Simulation summary

[r²SCAN+rVV10] La3SbSe6 (Cmc21): energy offset between the first and second valence bands = 0.25 eV
[r2SCAN meta-GGA] La9Ga4 (I4/m): closest La–Ga contact distance = 3.09 Å
[r²SCAN+rVV10] K4MnAs2S8 (P2/c): total magnetic moment per atom = 0.00 μ_B/atom
[GGA-PBEsol] TaAgNiCu (I-4m2): frequency of the lowest Γ-point optical mode (negative values denote imaginary frequencies) = 144.3 1/cm
[HSE06 hybrid DFT] Rb2NaLuCl6 (Fm-3m): computed minimum direct energy gap = 6.57 eV, computed band gap including spin-orbit coupling = 6.52 eV
[r2SCAN meta-GGA] Sr2SnF8 (C2/m): electron effective mass me* along the b direction = 0.67 m₀, electron effective mass at 28° from the normal to the ab plane = 0.73 m₀, electron effective mass at 7° from [10−1] = 0.99 m₀
[r2SCAN meta-GGA] Sr2Pd3Ga4Ge (P-4m2): ħω_p (intraband, unscreened) = 4.49 eV, unscreened plasma energy (minimum over polarisation directions) = 2.24 eV, energy of the lowest-lying plasmon = 12.55 eV, plasmonic FOM (−Re ε/Im ε) at 633 nm = 0.70, solar-weighted absorptance of an optically thick sample = 32 %, luminous transmittance of a 10 nm thick film = 31 %
[r2SCAN meta-GGA] τ-Hf2Co21B6: abs(m_spin) on Hf (SOC) = 0.20 μB, total spin moment (SOC included) = 26.71 μB per formula unit
[HSE06 hybrid DFT] Ba(SCN)Cl (P21/m): computed minimum direct energy gap = 5.38 eV, computed band gap including spin-orbit coupling = 5.24 eV
[r²SCAN with HSE06 band edges] SrTiO3 (Imma), Ti vacancy (remark: further charges may be stable; By its imaginary polar vibration the perfect crystal would distort at 0 K, and these numbers are for the undistorted form): number of unpaired electrons in the +2 charge state = 0.00, number of unpaired electrons in the +1 charge state = 1, number of unpaired electrons in the -4 charge state = 0.00
[r2SCAN meta-GGA] LiGaCl4 (100) surface (P21/c), top layer Cl, then Li: specific surface energy = 0.08 J/m^2
[r2SCAN meta-GGA] Tl2F5 (C2/c): density of states at the Fermi level with spin-orbit coupling = 0.17 per eV per atom
[r²SCAN with HSE06 band edges] Zn4SeS3 (P-43m), S monovacancy (VS), in the growth that favours it most: defect formation energy at mid-gap = 1.98 eV
[r2SCAN meta-GGA] BaRh2In (11-20) surface (R-3m), 4.6 Å film: computed electronic band gap = 0.00 eV
[r²SCAN+rVV10] Sr4SbAsO (I4mm): shear modulus G = 31 GPa, elastic modulus = 77 GPa
[r²SCAN+U] FeRu3O6 (Cmmm): DOS at the Fermi level = 0.35 per eV per atom